tetragonal In2NBi in P4/nmm, No. 129
functional: HSE06
conventional cell volume (Z = 2): 173.2 Å³

tetragonal barium strontium tin oxide (Ba2SrSn3O9) in P4/mmm, No. 123
functional: MACE-MPA-0 (machine-learned potential)
conventional cell volume: 215.8 Å³
number of atoms in the cell: 15

tetragonal ordered CdS0.25Se0.75 in P4/mmm, No. 123
functional: PET-OMat-S (machine-learned potential)
conventional cell volume (8 atoms): 184.5 Å³

rhombohedral In2S2Se in R-3m, No. 166
functional: LDA
conventional cell volume (hexagonal axes, 15 atoms): 331.3 Å³
volume per atom: 22.09 Å³

Co2PdSe4 in Fd-3m
functional: r²SCAN
conventional cell volume (Z = 8): 1018 Å³
volume per atom: 18.18 Å³

orthorhombic Zr2SnGeO8 in Cmm2, No. 35
functional: PBEsol
conventional cell volume: 282.4 Å³
number of formula units Z: 2

tetragonal intermetallic Zr2CoCuSn2 in I-42d, No. 122
functional: r²SCAN
conventional cell volume (24 atoms): 464.4 Å³

monoclinic lanthanum molybdenum arsenide (La3MoAs5) in P2_1/m, No. 11
functional: r2SCAN+rVV10
conventional cell volume (Z = 2): 447.8 Å³